First-principles data

Compound  Symmetry  Functional  Result
hexagonal Zr₅MnSn₃  P6₃/mcm, No. 193  r2SCAN meta-GGA  magnetic moment 0.00 μB/atom
Ca2NiWO6  P21/c  r2SCAN meta-GGA  formation energy -2.63 eV/atom
tetragonal LuCuSb₂  P4/nmm, No. 129  PBEsol with the coupling to phonons  Sommerfeld coefficient γ 3.47 mJ/(mol K²)
trigonal ZrWN  P3m1, No. 156  GGA-PBEsol  density 11.67 g/cm³; mean distance to the nearest neighbour 2.153 Å; lattice constant a 3.131 Å; lattice constant c 4.843 Å; mean distance from the Zr site to its 3 nearest neighbours 2.226 Å